| Crystal | Space group | Method | Result |
|---|---|---|---|
| GaIn7As4Sb4 | Pm | r2SCAN | conventional cell volume 496.6 Å³; number of formula units Z 1 |
| γ''-Ni3Nb | I4/mmm | PBEsol | unit-cell volume 95.32 Å³; number of formula units Z 2 |
| C15 Pt2Ca | Fd-3m | r2SCAN | conventional cell volume 449.4 Å³; number of formula units Z 8 |
| In2MoKF6 | Fm-3m | PBE | cell volume V (40 atoms) 775.2 Å³; volume per atom 19.38 Å³ |
| CrHfGe | I4/mmm | r2SCAN | unit cell volume 201.6 Å³; number of formula units Z 4 |
| TaCsF6 | Fm-3m | r2SCAN | unit cell volume (32 atoms) 955.9 Å³ |
| CsCl-type CoBe | - | PBEsol | cell volume (Z = 1) 16.87 Å³ |
| In3Pd2La | P6/mmm | r2SCAN | unit cell volume (Z = 1) 132.9 Å³; volume per atom 22.15 Å³ |
| W5Ta2Al | Pm | PBEsol | unit-cell volume 128.2 Å³; number of formula units Z 1; volume per atom 16.02 Å³ |
| Zn2SSe | P-4m2 | LDA | unit cell volume 160.2 Å³; number of formula units Z 2; volume per atom 20.02 Å³ |
| CuRb2Sb | Cmcm | PBE | conventional cell volume 598.9 Å³; number of atoms in the cell 16 |
| IrAsTe | P21/c | r2SCAN | volume of the conventional unit cell 248.1 Å³; number of atoms in the cell 12 |